CoPd2Ni in Pmmm was studied in EAM (force field), where its cell volume V (Z = 1) equals 52.62 Å³.